Computed values

r²SCAN+rVV10 predicts that K3Sr2NpS6 in C2/m has a sizes of spin moments (with spin-orbit coupling, Np) of 2.19 μB.